## SnLu₂O₄ in No. 71
r2SCAN+rVV10 results
cell volume V: 209.2 Å³
number of formula units Z: 2

## GaIn₃PAs₃ in No. 160
r²SCAN results
cell volume V (hexagonal axes): 633.7 Å³
number of atoms in the cell: 24

## Pt₂Zn₃MgO₈ in No. 35
r²SCAN results
volume of the unit cell: 1244 Å³
number of atoms in the cell: 112

## Ba₅Ge₃H in No. 140
PET-OMAD-S (machine-learned potential) results
unit cell volume: 1155 Å³
number of atoms in the cell: 36
volume per atom: 32.08 Å³

## In₂PbS₄ in No. 62
r2SCAN+rVV10 results
unit cell volume: 622.2 Å³
number of formula units Z: 4

## GdO₂ in No. 12
SevenNet-l3i5 (machine-learned potential) results
volume of the conventional unit cell (Z = 4): 165.3 Å³

## MoTiN₂ in No. 156
PET-OMat-S (machine-learned potential) results
unit-cell volume (Z = 4): 159.2 Å³

## WReB in Fmmm
PBE results
unit cell volume: 288.5 Å³
number of atoms in the cell: 24

## WTa₅ in No. 123
r2SCAN+rVV10 results
conventional cell volume: 104.8 Å³
number of formula units Z: 1

## ZnAu₂Ca₂ in No. 71
r²SCAN results
conventional cell volume (10 atoms): 229.1 Å³

## Sn₄Au in No. 88
MACE-MPA-0 (machine-learned potential) results
cell volume V: 533.0 Å³
number of atoms in the cell: 20
volume per atom: 26.65 Å³

## NiPtSi₂ in No. 31
PET-OMat-S (machine-learned potential) results
volume of the unit cell (8 atoms): 110.6 Å³

## Hf2ZrN4 in I-42d
r²SCAN results
unit-cell volume (28 atoms): 304.9 Å³

## SnZnCuIr in No. 119
PET-OMAD-S (machine-learned potential) results
cell volume V: 117.7 Å³
number of formula units Z: 2

## Al₃Sc₂ in No. 83
LDA results
unit cell volume (10 atoms): 176.3 Å³

## cubic Laves phase Pd₂Sr in No. 227
MS-PBEl results
unit cell volume (Z = 8): 488.9 Å³

## Zr₃SrBa₂O₉ in No. 25
rigid-ion Morse (force field) results
remark: doubtful
volume of the unit cell: 219.7 Å³
number of atoms in the cell: 15

## HfBaSb₂O₈ in No. 12
r²SCAN results
cell volume V (24 atoms): 407.4 Å³
volume per atom: 16.97 Å³

## LuYTl6 in P4/mmm
MACE-MPA-0 (machine-learned potential) results
cell volume: 214.9 Å³
number of formula units Z: 1

## V₃TiO₈ in No. 10
r²SCAN results
unit-cell volume (12 atoms): 119.6 Å³

## AuAg₂MgBa in No. 44
PBEsol results
conventional cell volume (Z = 2): 238.9 Å³

## BiLaCa in No. 139
r2SCAN+rVV10 results
unit cell volume (12 atoms): 398.5 Å³

## HfS₂ in No. 60
HSE06 results
cell volume (12 atoms): 261.2 Å³

## Al₃PdCo₂ in No. 164
r²SCAN results
conventional cell volume (6 atoms): 74.84 Å³
volume per atom: 12.47 Å³

## ScZrCu2 in P4/mmm
r²SCAN results
conventional cell volume (4 atoms): 68.52 Å³
volume per atom: 17.13 Å³

## BiCuS in P1
r²SCAN results
unit cell volume (Z = 2): 143.4 Å³
volume per atom: 23.90 Å³

## stannite-type GaZn₂CuS₄
PET-OMat-S (machine-learned potential) results
conventional cell volume (Z = 2): 314.2 Å³

## LaAgTe2 in P21/c
r²SCAN results
cell volume: 487.7 Å³
number of atoms in the cell: 16

## Zr₄YS₈ in No. 166
r²SCAN results
unit cell volume (hexagonal axes, Z = 3): 884.1 Å³

## Cu₂GeSTeSe in No. 1
PET-OMat-S (machine-learned potential) results
cell volume: 136.4 Å³
number of formula units Z: 1
volume per atom: 22.73 Å³

## MnBrCl in No. 25
r2SCAN+rVV10 results
unit cell volume: 83.28 Å³
number of atoms in the cell: 3

## MnGdSi in No. 129
r²SCAN results
unit cell volume: 118.4 Å³
number of atoms in the cell: 6
volume per atom: 19.74 Å³